Computed values

Q: What does r2SCAN give for In5 Rh1 Y1 (P4/mmm, no. 123)?
A: The spectral reflectance R(λ) at 450 nm is 60 %, the spectral reflectance R(λ) at 550 nm is 58 %, the spectral reflectance R(λ) at 633 nm is 59 % and the spectral reflectance R(λ) at 650 nm is 60 %.

Task: estimate the r2SCAN result for the Al1 Ir1 Pt1 Ti1(101) surface (I4̄m2, no. 119) (Ti termination above Ir and, on the other side, Pt termination above Al).
Answer: average surface energy 2.36 J m-2 and average of the principal surface stresses (mean of both faces, tension positive) 3.5 N/m

Q: What does r2SCAN give for Ba1 Bi1 Rh2 Sb1 (P2₁/m, no. 11)?
A: The heat of formation is -0.66 eV/atom.

Q: What does LAK give for Co1 Pd1 Si2 (P2₁, no. 4)?
A: The theoretical Eg is 0.00 eV.

Q: What does r²SCAN+rVV10 give for o'-P2O5 (Pnma)?
A: The E_hull is 0.0 meV/atom, the E_coh is 5.21 eV/atom and the density is 2.98 g cm⁻³.
In the lab, it shows a density of 2720 kg/m³ (layer form). In the lab, P4O10 (phase not stated) shows a cohesive energy of 6734.3 kJ/mol (298 K).

Task: estimate the r²SCAN shifted to the HSE06 gap result for Bi3 In5 S12 (C2/m, no. 12).
Answer: static refractive index n(0) 2.94, high-frequency dielectric constant 8.66, real refractive index (589 nm) 3.31, birefringence Δn at long wavelengths 0.072, optical birefringence at 589 nm 0.115 and photon energy hν at the 1 per micron onset of direct absorption 2.40 eV

Task: estimate the r²SCAN+rVV10 result for C₁₄H₂₈N₂O₈ (P1̄, no. 2).
Answer: single-crystal elastic constant C24 -1.5 GPa, single-crystal elastic constant C25 -0.7 GPa, single-crystal elastic constant C26 4.7 GPa, single-crystal elastic constant C34 -3.5 GPa, single-crystal elastic constant C35 -4.9 GPa and single-crystal elastic constant C36 4.3 GPa

Task: estimate the r²SCAN+rVV10 result for Ba1 Cu1 La1 Te3 (P2₁/m, no. 11).
Answer: Ba-site Vzz 2.11 ×10²¹ V/m², η of the EFG at Ba 0.82, Ba quadrupolar coupling constant CQ (absolute value) 12.1 MHz, highest NQR transition frequency for Ba 6.67 MHz, La-site Vzz -1.72 ×10²¹ V/m² and η of the EFG at La 0.32

Task: estimate the BLYP result for Ir1 La3 Ni2 Pb3 (P6̄2m, no. 189) (-2.25% biaxial strain parallel to (0001), zero out-of-plane strain).
Answer: electronic DOS in a window of about ±0.2 eV centered on the Fermi energy 0.492 states/eV per atom

Q: What does r2SCAN give for Al2 Ca6 In1 (Immm, no. 71)?
A: The Ca 3d PDOS at EF (states/eV/Ca atom) is 0.43, the In 5s PDOS at EF (states/eV/In atom) is 0.007, the In 5p PDOS at EF (states/eV/In atom) is 0.56 and the Al 3p PDOS at EF (states/eV/Al atom) is 0.86.

Task: estimate the r2SCAN result for Hf1 N4 Zr2 (Cmcm, no. 63) (remark: has imaginary modes).
Answer: lowest phonon frequency ω_min (imaginary shown as negative) -39 1/cm, largest phonon frequency in the Brillouin zone 724 1/cm and zone-center wavenumber νLO of the highest longitudinal mode 722 1/cm

Q: What does r2SCAN give for Al1 Co1 Ga1 Ir1 (F4̄3m, no. 216)?
A: The magnetic moment per atom is 0.00 Bohr magnetons per atom.

Task: estimate the r²SCAN+rVV10 result for amorphous Si₂₂B₄₂N₃₆ (mass density 2.821 g cm⁻³) (remark: a learned potential made the glass).
Answer: isotropic pressure 5.4 GPa

Task: estimate the r2SCAN result for In2 N1 Sr4 (I4₁/amd, no. 141).
Answer: NN Sr–N separation 2.52 angstrom and In–In nearest-neighbor distance 3.33 angstrom

Task: estimate the r²SCAN+U result for Ca1 Cl8 Na2 Pu1 (P2/m, no. 10).
Answer: Na-site Vzz 0.74 ×10²¹ V/m², η of the EFG at Na 0.07, Na quadrupolar coupling constant CQ (absolute value) 1.86 MHz, highest NQR transition frequency for Na 0.930 MHz, Ca-site Vzz -4.57 ×10²¹ V/m² and η of the EFG at Ca 0.42

Q: What does HSE06 give for As1 O2 Sc2 (I4/mmm, no. 139) (remark: without LO-TO splitting)?
A: The ω_max(Γ) is 640 1/cm.

Q: What does r2SCAN give for the (101) surface of CaPtSn (Pnma) (ending in Ca over Pt, Ca and Sn)?
A: The Δz of surface Ca (positive away from the slab center) is -0.05 angstrom.

Q: What does r2SCAN give for Nb₂BS MAX phase (remark: metallic, and in good metals electrons carry most of the heat)?
A: The ratio of bulk modulus to shear modulus is 1.52, the longitudinal wave speed cL is 7.33 km/s, the transverse wave speed cT is 4.34 km/s, the vm is 4.80 km/s, the ΘD is 590 K and the minimum lattice contribution to the thermal conductivity is 1.5 W/mK.

Q: What does r2SCAN give for Al2 Au4 Cu1 Mg1 (R3̄m, no. 166)?
A: The ε2 at 3 eV excluding the intraband (Drude) term is 8.5 and the ε2 at 5 eV excluding the intraband (Drude) term is 3.5.

Q: What does r2SCAN give for Ca2 Cs3 F9 Na1 (P3̄m1, no. 164)?
A: The mean Bader basin volume V_Bader of Cs is 33.0 Å3, the mean Bader basin volume V_Bader of Na is 8.0 Å3, the mean Bader basin volume V_Bader of Ca is 11.3 Å3 and the mean Bader basin volume V_Bader of F is 16.4 Å3.

Task: estimate the r2SCAN result for Si4 V3 Zr2 (Pnma, no. 62).
Answer: density 5.55 g cm⁻³, energy above the lowest-energy combination of other phases 10 meV/atom, E_coh 5.72 eV/atom and DOS at EF 0.52 per eV per atom

Task: estimate the r2SCAN result for Fe1 Mg1 Y4 (F4̄3m, no. 216).
Answer: shear modulus G 17 GPa and modulus of elasticity in tension 44 GPa

Task: estimate the r2SCAN result for the (010) surface of Cs3AlO3 (P21/c).
Answer: surface ionization potential (IP) 2.39 eV

Task: estimate the r2SCAN result for Mo1 Rh7 (Fm3̄m, no. 225) (remark: metallic, and in good metals electrons carry most of the heat).
Answer: ratio of bulk modulus to shear modulus 1.74, longitudinal wave speed cL 6.45 km/s, transverse wave speed cT 3.68 km/s, vm 4.09 km/s, ΘD 506 K and minimum lattice contribution to the thermal conductivity 1.3 W/mK